First-principles data

MACE-MPA-0 (machine-learned potential) gives RuCo2PtAl4 in R-3m a volume of the unit cell (hexagonal axes, 24 atoms) of 308.7 Å³ and a volume per atom of 12.86 Å³.

DFT-r2SCAN predicts that VPt4Si5 in P3m1 has a volume of the unit cell of 161.1 Å³ and a number of atoms in the cell of 10.

DFT-r2SCAN predicts that IrRe3 in Pm-3m has a volume of the unit cell of 58.05 Å³ and a number of atoms in the cell of 4.

r2SCANh predicts that K3MoO4 in Pmn21 has a volume of the unit cell of 334.2 Å³ and a number of atoms in the cell of 16.

r2SCAN+rVV10 predicts that Ga2SiTe5 in C2 has a volume of the unit cell of 2073 Å³ and a number of formula units Z of 8.

DFT-PBE predicts that Li2TaNbO6 in R3 has a volume of the unit cell (hexagonal axes) of 325.2 Å³ and a number of atoms in the cell of 30.

DFT-r2SCAN gives Ac5Si3 in I4/mcm a volume of the unit cell (32 atoms) of 1036 Å³ and a volume per atom of 32.38 Å³.

MACE-MPA-0 (machine-learned potential) predicts that CuZnS2 in Pmc21 has a volume of the unit cell (Z = 2) of 153.5 Å³.

DFT-PBEsol predicts that Zr5C3As2 in R-3m has a volume of the unit cell (hexagonal axes, Z = 3) of 459.6 Å³ and a volume per atom of 15.32 Å³.

r2SCAN+rVV10 gives CaB2C6 in Amm2 a volume of the unit cell (18 atoms) of 204.3 Å³.

PBEsol, at 300 K with vibrations, on the crystal relaxed again in that predicts that B1 PbS has a volume of the unit cell (8 atoms) of 209.4 Å³.

DFT-r2SCAN gives VSiAs in I4mm a volume of the unit cell (6 atoms) of 81.30 Å³.

SevenNet-0 (machine-learned potential) predicts that Fe2MnNi5 in Pmmm has a volume of the unit cell of 89.69 Å³, a number of formula units Z of 1 and a volume per atom of 11.21 Å³.

r2SCAN+U+rVV10 predicts that MnMoBr6 in R-3 has a volume of the unit cell (hexagonal axes, 24 atoms) of 639.4 Å³.

DFT (LDA) predicts that ordered AlTe0.5Se0.5 in C2 has a volume of the unit cell (24 atoms) of 521.2 Å³.

DFT-r2SCAN predicts that FeIr2Be in Fm-3m has a volume of the unit cell (16 atoms) of 196.5 Å³ and a volume per atom of 12.28 Å³.

rigid-ion Morse (force field) gives Si2GeO6 in C222 a volume of the unit cell of 268.0 Å³ and a number of formula units Z of 2.

r2SCAN+rVV10 predicts that VFeRuSi in F-43m has a volume of the unit cell of 193.4 Å³, a number of atoms in the cell of 16 and a volume per atom of 12.09 Å³.

r2SCAN+U gives Mo2SiO4 in Fddd a volume of the unit cell (56 atoms) of 690.5 Å³ and a volume per atom of 12.33 Å³.

HSEsol gives Mg2HgZnSe4 in I-42m a volume of the unit cell of 407.3 Å³ and a number of formula units Z of 2.

r2SCAN+D3(BJ) predicts that ScB5N6 in P-62m has a volume of the unit cell of 113.5 Å³ and a number of formula units Z of 1.

DFT-PBEsol predicts that ordered Cd0.5Zn0.5O in Cmmm has a volume of the unit cell of 233.4 Å³ and a number of atoms in the cell of 16.

DFT-r2SCAN predicts that LaPdAuAg in R3m has a volume of the unit cell (hexagonal axes, 12 atoms) of 267.6 Å³.

GFN1-xTB (tight binding) predicts that Pt has a volume of the unit cell (4 atoms) of 69.22 Å³.

DFT (LDA) gives HfN in P63/mmc a volume of the unit cell (4 atoms) of 44.53 Å³ and a volume per atom of 11.13 Å³.

DFT-PBEsol gives OsS2 in P42/mnm a volume of the unit cell (6 atoms) of 102.8 Å³.

PET-OMat-S (machine-learned potential) gives PtSi2 in C2/m a volume of the unit cell (12 atoms) of 191.6 Å³.

DFT-r2SCAN gives Sr2PdZnN in P4/mmm a volume of the unit cell (5 atoms) of 107.5 Å³.

PET-OMat-S (machine-learned potential) gives La5YAu4Hg2 in I4mm a volume of the unit cell of 658.5 Å³ and a number of formula units Z of 2.

r2SCAN+rVV10 gives BaLa2Ga5 in R-3m a volume of the unit cell (hexagonal axes, 48 atoms) of 1298 Å³ and a volume per atom of 27.05 Å³.

r2SCAN+D3(BJ) gives BeZnSeTe in P2221 a volume of the unit cell (Z = 2) of 177.9 Å³.

DFT-r2SCAN gives Ca2AgBiSe4 in P2/m a volume of the unit cell of 206.9 Å³, a number of formula units Z of 1 and a volume per atom of 25.86 Å³.